First-principles data

Calculations on Mg3Sc3Cu2 in No. 189 with PET-OMat-S (machine-learned potential) yield an arithmetic mean of the Voigt and Reuss shear moduli of 26.94 GPa, a VRH-averaged elastic modulus E of 70.11 GPa, an elastic stiffness constant C11 of 95.99 GPa, an elastic stiffness constant C12 of 49.51 GPa, an elastic stiffness constant C13 of 38.72 GPa and an elastic stiffness constant C33 of 85.87 GPa.